Formula, Space group, Case, Functional, Result
Sc3BN, No. 156, -, DFT (r2SCAN), density 3.40 g/cm³; energy above competing phases 249 meV/atom; cohesive energy 5.52 eV/atom; states at Fermi level 0.26 per eV per atom
Ti, P6/mmm, +0.5% uniaxial strain along [1-100], DFT-LDA, "density of states within about 0.2 eV of the Fermi level 0.982 states/eV per atom; mean Fermi velocity 2.416 10⁵ m/s; energy relative to the unstrained cell 0.086 meV/atom; uniaxial stress, positive in tension 0.750 GPa"
CsNa2BO3, Pmmn, -, G0W0@r²SCAN, "computed excess of the least direct gap over the band gap by G0W0, before the exciton 0.08 eV"
CsS, P-62m, -, DFT (r2SCAN), formation energy -1.12 eV per atom